Computed values

Q: What does DFT (r2SCAN) give for GaIn3Te4 (I-42m, #121)?
A: The conventional cell volume is 514.7 Å³ and the number of formula units Z is 2.

Task: estimate the r2SCAN+D3(BJ) result for Re2SeTe3 (P21/m, #11).
Answer: volume of the conventional unit cell 291.8 Å³ and number of atoms in the cell 12

Task: estimate the DFT (r2SCAN) result for Mo3Nb (P42/mmc, #131).
Answer: volume of the conventional unit cell (Z = 2) 131.4 Å³

Q: What does DFT (r2SCAN) give for FeGa2Ni9 (P4/mmm, #123)?
A: The volume of the unit cell (12 atoms) is 132.1 Å³ and the volume per atom is 11.01 Å³.

Task: estimate the DFT (r2SCAN) result for Pd2Pt3Ti (Cmmm, #65).
Answer: conventional cell volume 179.9 Å³ and number of formula units Z 2

Q: What does PET-OMat-S (machine-learned potential) give for CuGaMnS2Se (P1, #1) (remark: not the ground state)?
A: The cell volume V is 251.9 Å³ and the number of formula units Z is 2.

Q: What does MACE-MPA-0 (machine-learned potential) give for Ce2FeRuSi2 (P-4m2)?
A: The volume of the unit cell (Z = 1) is 115.3 Å³ and the volume per atom is 19.21 Å³.

Q: What does DFT (PBEsol) give for O8RuSb2Ti (Amm2, #38)?
A: The cell volume is 300.2 Å³, the number of atoms in the cell is 24 and the volume per atom is 12.51 Å³.

Task: estimate the DFT (PBEsol) result for Ga2InO6Sc (Cm, #8).
Answer: volume of the unit cell 241.3 Å³ and number of atoms in the cell 20

Q: What does r2SCAN+rVV10 give for C3N4 (R3m, #160)?
A: The volume of the conventional unit cell (hexagonal axes, 42 atoms) is 411.2 Å³ and the volume per atom is 9.790 Å³.

Q: What does BEEF-vdW give for LaPt (Cmcm, #63)?
A: The unit cell volume (8 atoms) is 209.1 Å³.

Q: What does DFT (LDA) give for BiVC2 (R3m)?
A: The unit cell volume (hexagonal axes) is 195.4 Å³ and the number of formula units Z is 3.

Task: estimate the DFT (PBEsol) result for Ga6HfMn6 (P6/mmm, #191).
Answer: conventional cell volume (Z = 1) 174.5 Å³

Task: estimate the DFT (r2SCAN) result for Pd2Pt3Ti4 (C2/m, #12).
Answer: unit-cell volume (18 atoms) 277.9 Å³

Q: What does HISS give for Sc3Pd2Zn (P4/mmm)?
A: The volume of the conventional unit cell (6 atoms) is 109.7 Å³ and the volume per atom is 18.28 Å³.

Q: What does OFR2 give for CoFe2Ru (Fm-3m, #225)?
A: The conventional cell volume is 194.7 Å³ and the number of formula units Z is 4.